{"formula": "AuKH₂", "sg": "Immm", "xc": "DFT (PBEsol)", "hole mass (harmonic mean over directions) [m_e]": 0.505}
{"formula": "CdBH₅", "sg": "C2/c", "case": "-1% equibiaxial strain in (001)", "xc": "DFT-LDA", "hole mass (harmonic mean over directions) [m_e]": 0.978}
{"formula": "Y4O4I3Br", "sg": "Cm", "xc": "HSE06+D3(BJ)", "hole mass (harmonic mean over directions) [m_e]": 0.585, "energy of mixing from YOBr and YOI in the R-3m structure [meV/atom]": 1.541}
{"formula": "Li2CdSiS2Se2", "sg": "Cc", "xc": "r2SCAN meta-GGA", "hole mass (harmonic mean over directions) [m_e]": 0.904}
{"formula": "HfSi₂C₃", "sg": "P3m1", "xc": "r2SCAN meta-GGA", "hole mass (harmonic mean over directions) [m_e]": 2.204}
{"formula": "Yb₂O₂S", "sg": "P3̄m1", "xc": "r2SCAN+rVV10", "remark": "4f levels left out", "hole mass (harmonic mean over directions) [m_e]": 0.897}
{"formula": "NaKGe₂H₆", "sg": "Pm", "xc": "r2SCAN meta-GGA", "hole mass (harmonic mean over directions) [m_e]": 1.017, "highest zone-centre vibration of the computed cell [cm⁻¹]": 1828}
{"formula": "MoWS₃Te", "case": "isolated sheet, under an in-plane biaxial strain of +3.2%", "xc": "optB88-vdW", "hole mass (harmonic mean over directions) [m_e]": 1.615}
{"formula": "K3NbS4", "sg": "I-43m", "xc": "r2SCAN meta-GGA", "hole mass (harmonic mean over directions) [m_e]": 1.331}
{"formula": "MoWS6", "sg": "P4cc", "xc": "DFT-LDA", "hole mass (harmonic mean over directions) [m_e]": 0.926}
{"formula": "BaSr2O3", "sg": "Immm", "xc": "r2SCAN+rVV10", "remark": "doubtful", "hole mass (harmonic mean over directions) [m_e]": 0.938}
{"formula": "Mg4Sn3GeAs8", "sg": "P1", "xc": "mBEEF", "hole mass (harmonic mean over directions) [m_e]": 0.260}
{"formula": "GaAuZr", "sg": "F4̄3m", "xc": "r2SCAN-L", "remark": "doubtful", "hole mass (harmonic mean over directions) [m_e]": 0.589}
{"formula": "NbLuSr₂O₆", "sg": "C2/m", "case": "in the unit cell of Sr₂LaNbO₆", "xc": "r2SCAN meta-GGA", "remark": "doubtful", "hole mass (harmonic mean over directions) [m_e]": 2.060}
{"formula": "AgBC₄N₄", "sg": "P4̄3m", "case": "+1.6% strain along [001], no Poisson relaxation", "xc": "DFT (PBEsol)", "remark": "doubtful", "hole mass (harmonic mean over directions) [m_e]": 4.085}
{"formula": "AlGa₃In₂P₂As₄", "sg": "P1", "xc": "r2SCAN meta-GGA", "hole mass (harmonic mean over directions) [m_e]": 0.207, "highest zone-centre vibration of the computed cell [cm⁻¹]": 394.5, "energy of mixing from Ga5AlP2As4 and In5AlP2As4 in the R3 structure [meV/atom]": 12.89}
{"formula": "PbLi₂Rb₂O₄", "sg": "C2/m", "xc": "DFT (PBEsol)", "hole mass (harmonic mean over directions) [m_e]": 2.077, "shear modulus (Hill average) [GPa]": 32.30, "Young's modulus (Hill average) [GPa]": 82.53, "Poisson's ratio (Hill average)": 0.277, "longitudinal speed of sound in a polycrystal [km/s]": 4.222}
{"formula": "BaPbSn2O6", "sg": "Pmm2", "case": "-4.5% biaxial strain in the (010) plane, other dimensions held", "xc": "TPSS", "remark": "doubtful", "hole mass (harmonic mean over directions) [m_e]": 0.897}
{"formula": "Ga₂Sb₂Te₅Se", "sg": "Cm", "xc": "rVV10", "hole mass (harmonic mean over directions) [m_e]": 0.417}
{"formula": "Sc2TlO4F", "sg": "C2/m", "xc": "r2SCAN meta-GGA", "hole mass (harmonic mean over directions) [m_e]": 1.438, "shear modulus (Hill average) [GPa]": 45.52, "Young's modulus (Hill average) [GPa]": 124.3, "Poisson's ratio (Hill average)": 0.366, "longitudinal speed of sound in a polycrystal [km/s]": 5.609}
{"formula": "C₅H₁₂Cl₂N₄OZn", "sg": "P1̄", "case": "at p = 3 GPa", "xc": "optB88-vdW+U", "hole mass (harmonic mean over directions) [m_e]": 4.103}
{"formula": "Ti₃ZrO₈", "sg": "Pm", "case": "+2.4% axial strain in the [010] direction", "xc": "r2SCAN+rVV10", "hole mass (harmonic mean over directions) [m_e]": 1.496}
{"formula": "Sr2ZrPbO6", "sg": "P21/c", "xc": "r2SCAN meta-GGA", "remark": "doubtful", "hole mass (harmonic mean over directions) [m_e]": 1.202}
{"formula": "Ag₂SrBaTe₂F₂", "sg": "P4mm", "xc": "AM05", "hole mass (harmonic mean over directions) [m_e]": 0.446}
{"formula": "Sn₂Pb₃Se₂Te₃", "sg": "R3m", "xc": "WC", "remark": "doubtful: the gap is so narrow that the bands may be inverted", "hole mass (harmonic mean over directions) [m_e]": 0.076}
{"formula": "BeCdHgSe3", "sg": "P3m1", "case": "-0.5% biaxial strain in the (0001) plane", "xc": "GLLB-SC", "hole mass (harmonic mean over directions) [m_e]": 0.232}
{"formula": "BaSrRhH5", "sg": "Imm2", "xc": "EV93", "hole mass (harmonic mean over directions) [m_e]": 5.250}
{"formula": "Li₂Na₂TlRb₃Te₄", "sg": "Fmm2", "xc": "r2SCAN meta-GGA", "hole mass (harmonic mean over directions) [m_e]": 1.091}
{"formula": "AlGa₅P₄As₂", "sg": "P3m1", "xc": "DFT-LDA", "hole mass (harmonic mean over directions) [m_e]": 0.192}
{"formula": "RbAlP", "sg": "C2/m", "xc": "r2SCAN meta-GGA", "hole mass (harmonic mean over directions) [m_e]": 0.484, "shear modulus (Hill average) [GPa]": 21.38, "Young's modulus (Hill average) [GPa]": 52.37, "Poisson's ratio (Hill average)": 0.225, "longitudinal speed of sound in a polycrystal [km/s]": 4.430}
{"formula": "Sn₂PbS₂Se", "sg": "Cmc2₁", "xc": "OFR2", "hole mass (harmonic mean over directions) [m_e]": 0.430}
{"formula": "FeRbF₆", "sg": "R3̄m", "xc": "DFT (PBEsol)", "remark": "doubtful", "hole mass (harmonic mean over directions) [m_e]": 4.448}